Computed values

[SevenNet-0 (machine-learned potential)] Nb2TiC3 in P-3m1: mean atomic volume = 11.0 Å³/atom